Formula	Symmetry	Case	Method	Remark	Result
beta-Si3N4	-	defect pair of an aluminum-on-silicon substitution and oxygen at an interstitial site	DFT (r2SCAN)	-	(0/-) level relative to the valence band maximum 0.26 eV
Cu2Fe2Ge4O13(100) surface	P21/m	O-terminated, with a half-occupied layer of Ge, 2 O, a half-occupied layer of Ge, a half-occupied layer of Ge and Ge beneath, from the bulk band edges	hybrid DFT (HSE06)	-	surface electron affinity (EA) 4.80 eV
ZrO2 covered by largely disordered CuZr, interfacial oxygen 4.5 nm⁻²	-	-	DFT (r2SCAN)	a learned potential made the glass; this method failed its lab check	Φ_m,eff 3.511 eV
AuInBi	P63mc	-	hybrid DFT (HSE06)	-	calculated energy band gap 0.00 eV